First-principles data

Q: What does r2SCAN give for Co₃GaSn₅ [C2/m, no. 12]?
A: The density of states at the Fermi energy is 0.23 per eV per atom.

Task: estimate the r2SCAN result for Ba₂NiRhSn₄ [Amm2, no. 38].
Answer: 5s-projected electron count per Sn site in the occupied bands 1.5, Sn 5s-band center vs. E_F (occupied states) -7.33 eV, 5p-projected electron count per Sn site in the occupied bands 3.0 and Sn 5p-band center vs. E_F (occupied states) -2.73 eV

Q: What does r2SCAN+rVV10 give for C₅H₃Cl₂NS₅ [P1̄, no. 2]?
A: The 3p-projected electron count per S site in the occupied bands is 3.8, the mean energy of the filled sulfur 3p states measured from the valence band edge is -3.08 eV, the 3p-projected electron count per Cl site in the occupied bands is 5.0 and the mean energy of the filled chlorine 3p states measured from the valence band edge is -4.04 eV.

Task: estimate the r2SCAN+rVV10 result for NiIn3 [Pnma].
Answer: total magnetic moment per atom 0.00 μB/atom

Q: What does r2SCAN+rVV10 with HSE06 band edges give for Sb vacancy in YSbSe3 [P21/m]?
A: The number of unpaired electrons in the -2 charge state is 1 and the number of unpaired electrons in the -3 charge state is 0.00.

Q: What does r2SCAN+rVV10 give for CdPb3Se2Te2 [R3m]?
A: The computed minimum direct energy gap is 0.972 eV.

Q: What does r2SCAN+rVV10 give for the (001) surface of ThRu2Ge2 [I4/mmm]?
A: The WF is 2.92 eV.

Q: What does r2SCAN+rVV10 shifted to the HSE06 gap give for SrGdCuTe₃ [Cmcm, no. 63]?
A: The n_a(589 nm) is 3.33, the refractive index for 589 nm light polarised parallel to the b-axis is 3.27 and the c-axis refractive index at 589 nm is 3.46.

Task: estimate the GLLB-SC result for AlGaP₂Te₄Se₄ [P1, no. 1] (uniaxially strained by +1% along [100], zero transverse strain).
Answer: average electron effective mass 0.67 m0

Task: estimate the r2SCAN with HSE06 band edges result for a S monovacancy in SrMg₂S₃ [P3̄m1, no. 164] (1b (0 0 0.5), allowed μ_i giving the lowest defect E_form) (remark: further charges may be stable).
Answer: formation energy at the VBM for charge state +2 -3.75 eV, formation energy at the VBM for charge state +1 -1.39 eV and formation energy at the VBM for charge state 0 1.39 eV

Q: What does PBEsol give for B2 ruthenium aluminide [Pm3̄m, no. 221] (under uniaxial strain of -1.5% in the [111] direction)?
A: The D(E) averaged from about 0.2 eV below to about 0.2 eV above E_F is 0.764 states/eV per atom, the Fermi velocity averaged over the Fermi surface is 5.739 10⁵ m/s, the isotropically averaged Drude plasma energy is 7.943 eV, the ab-plane unscreened plasma frequency is 7.915 eV, the Drude ħω_p (c-axis component) is 7.998 eV and the directionally averaged resistivity–mean free path product is 5.497 10⁻¹⁶ Ω m².

Q: What does r2SCAN+rVV10 give for TiV₂S₇ [P2₁/m, no. 11]?
A: The energy relative to competing phases is 21 meV atom⁻¹ and the Fermi-level density of states is 0.13 per eV per atom.